Calculated properties

1. 2H-WSe$_{2}$ (space group P6$_{3}$/mmc, hexagonal), interstitial tungsten: r²SCAN+rVV10 with HSE06 band edges unpaired electrons (charge +3) 3, unpaired electrons (charge +2) 0.00, unpaired electrons (charge +1) 1, unpaired electrons (charge 0) 0.00, unpaired electrons (charge -1) 1, unpaired electrons (charge -2) 0.00
2. Au$_{2}$(SeO$_{3}$)$_{2}$(SeO$_{4}$) (space group Cmc2$_{1}$, orthorhombic), cobalt-on-gold substitution: r²SCAN+rVV10 with HSE06 band edges unpaired electrons (charge +1) 3, unpaired electrons (charge 0) 2, unpaired electrons (charge -1) 3
3. InBr$_{3}$ (space group R$\bar{3}$, rhombohedral), zinc-on-indium substitution: r²SCAN+rVV10 with HSE06 band edges unpaired electrons (charge +1) 0.00, unpaired electrons (charge 0) 1, unpaired electrons (charge -1) 0.00
4. bixbyite Y$_{2}$O$_{3}$, barium-on-yttrium substitution, site 8a: 0 0 0: r²SCAN with HSE06 band edges (remark: further charges may be stable) unpaired electrons (charge 0) 1, unpaired electrons (charge -1) 0.00
5. Zn$_{4}$P$_{6}$ON$_{12}$ (space group I$\bar{4}$3m, cubic), interstitial nitrogen: r²SCAN with HSE06 band edges unpaired electrons (charge +1) 2, unpaired electrons (charge 0) 1, unpaired electrons (charge -1) 0.00, unpaired electrons (charge -2) 1
6. Ca2ThSi8O20 (space group I422), La on Ca's site: r²SCAN with HSE06 band edges (remark: further charges may be stable) unpaired electrons (charge +1) 0.00, unpaired electrons (charge 0) 1
7. C$_{15}$H$_{13}$F (space group Cc, monoclinic), oxygen-on-fluorine substitution: r²SCAN+rVV10 with HSE06 band edges (remark: further charges may be stable) unpaired electrons (charge 0) 1, unpaired electrons (charge -1) 0.00
8. monoclinic fergusonite LuNbO$_{4}$, niobium-on-lutetium antisite: r²SCAN with HSE06 band edges (remark: further charges may be stable) unpaired electrons (charge +2) 0.00, unpaired electrons (charge +1) 1, unpaired electrons (charge 0) 2
9. CdBeS$_{2}$ (space group Pna2$_{1}$, orthorhombic), beryllium monovacancy: r²SCAN with HSE06 band edges (remark: further charges may be stable) unpaired electrons (charge +2) 0.00, unpaired electrons (charge 0) 0.00, unpaired electrons (charge -1) 1, unpaired electrons (charge -2) 0.00
10. MgGa$_{2}$SnAs$_{4}$ (space group I$\bar{4}$2m, tetragonal), antimony-on-tin substitution: r²SCAN+rVV10 with HSE06 band edges unpaired electrons (charge +1) 0.00, unpaired electrons (charge 0) 1
11. ferroelectric LiNbO$_{3}$ (space group R3c, rhombohedral), lithium-on-niobium antisite: r²SCAN with HSE06 band edges unpaired electrons (charge +1) 1, unpaired electrons (charge 0) 0.00, unpaired electrons (charge -4) 0.00
12. CdMoTeO$_{6}$ (space group P$\bar{4}$2$_{1}$m, tetragonal), fluorine-on-oxygen substitution, atomic position 4e: 0.18, 0.68, 0.43: r²SCAN+rVV10 with HSE06 band edges (remark: further charges may be stable) unpaired electrons (charge +1) 0.00, unpaired electrons (charge 0) 1